DFT results

| Formula | Symmetry | Theory | Average Bader charge of Ca [e] | Average Bader charge of Cu [e] |
|---|---|---|---|---|
| Cu5Ca | P6/mmm | DFT (r2SCAN) | 1.40 | -0.28 |